DFT results

[r2SCAN+rVV10] melt-quenched amorphous As–Se (31 at.% As and 69 at.% Se) (remark: a learned potential made the glass): high-frequency dielectric constant = 8.29, zero-frequency dielectric constant = 11.7
[DFT (r2SCAN)] Hf₄Ni₂Al₅ [#10]: Hf 5d partial density of states at the Fermi level per eV per Hf atom = 0.57, Ni 3d partial density of states at the Fermi level per eV per Ni atom = 0.35, Al 3p partial density of states at the Fermi level per eV per Al atom = 0.20
[HSE06 + spin-orbit coupling] AlAs₁₋ₓPₓ (x = 0.1875)/Ge heterojunction, pseudomorphic on Ge(110): valence band step from Ge to AlAs₀.₈₁₂₅P₀.₁₈₇₅ = -1.339 eV, calculated E_g(AlAs₀.₈₁₂₅P₀.₁₈₇₅) = 1.987 eV, calculated E_g(Ge) = 0.716 eV
[r2SCAN+SOC] CdHg3Bi4As4 [P3m1]: calculated E_g = 0.00 eV
[hybrid DFT (HSE06)] In2TeSe2 [Cc]: calculated E_g = 0.92 eV
[hybrid DFT (HSE06)] amorphous Ta2O5, Pd on Ta's site (remark: this method failed its lab check; a learned potential made the glass): CTL standard deviation across sites, (0/-1), relative to E_VBM = 0.29 eV, CTL standard deviation across sites, (-1/-2), relative to E_VBM = 0.44 eV, CTL standard deviation across sites, (-2/-3), relative to E_VBM = 0.31 eV, CTL standard deviation across sites, (-3/-4), relative to E_VBM = 0.47 eV, CTL standard deviation across sites, (0/-2), relative to E_VBM = 0.17 eV, CTL standard deviation across sites, (-1/-3), relative to E_VBM = 0.35 eV
[r2SCAN with HSE06 band edges] orthorhombic Bi₂SiO₅ [#36], hydrogen interstitial (Hᵢ): (+1/-1) transition level above the valence band = 3.30 eV, (+1/-1) transition level below the conduction band = 0.72 eV
[r2SCAN with HSE06 band edges] GaN(0001) covered by ZrW₂ (remark: this method failed its lab check): n-type Schottky barrier height = 1.88 eV, p-type Schottky barrier height = 1.27 eV
[r2SCAN with HSE06 band edges] Sm2CoScO6 [P21/c], N on O's site, site 4e at 0.14 0.21 0.45 (remark: 4f levels left out): (+1/0) donor level above the valence band = 1.77 eV, (+1/0) donor level below the conduction band = 2.53 eV, (0/-1) acceptor level above the valence band = 2.31 eV, (0/-1) acceptor level below the conduction band = 1.99 eV
[DFT (r2SCAN)] Ti₃Ru₂Rh [#123]: absorptive part ε_2 of the interband dielectric function averaged from 800 to 2500 nm = 28
[r2SCAN shifted to the HSE06 gap] PtScTaO6 [P42nm]: long-wavelength limit of the optical refractive index n_∞ = 2.33, high-frequency relative permittivity = 5.42, index of refraction n for 589 nm light = 2.42, double refraction at long wavelengths = 0.146, birefringence at 589 nm = 0.161, V-number = 18
[DFT (r2SCAN)] Mn₄Co₃Ru [#47]: Fermi-level density of states = 0.76 per eV per atom